First-principles data

compound	symmetry	case	method	remark	workfunction [eV]
Y2Ga2Se	R-3m	(11-20) slab, slab thickness = 6.1 Å	rSCAN	-	3.82
Ru4NiSi5	C2/m	(100) slab, slab thickness = 11.7 Å	r2SCAN meta-GGA	-	4.88
Mg4Rh7P6	Im-3m	(111) slab, Rh-terminated, with 3 P beneath	r2SCAN meta-GGA	-	4.39
Mo2AsS2	P21/m	(110) slab, slab thickness = 11.2 Å	r2SCAN+SOC	doubtful: the cell's symmetry or starting geometry may have kept it from a lower structure	3.80